Within r²SCAN, W$_4$Nb$_5$CsSi$_{18}$N$_{36}$ (P$\bar{6}$, hexagonal) is found to have a maximum local moment m$_{max}$ of 0.13 μ_B, a magnetic polarization J of 0.01 T and an unsigned degree of spin polarisation at E$_F$ of 5 %. Within r²SCAN+rVV10, Ti$_2$SiS$_5$ (P1, triclinic) is found to have a maximum local moment m$_{max}$ of 0.78 μ_B, a magnetic polarization J of 0.03 T and an unsigned degree of spin polarisation at E$_F$ of 4 %.